Compound	Space group	Method	Electron mobility (μe) in the PD [cm² V⁻¹ s⁻¹]	Hole mobility in the photodiode [cm² V⁻¹ s⁻¹]
Li₈GeO₆	P6₃cm	AMSET (on r²SCAN's bands)	68.9	2.1
Sb₂O₉S₂	P4₁2₁2	AMSET (on r²SCAN's bands)	1.3	2.1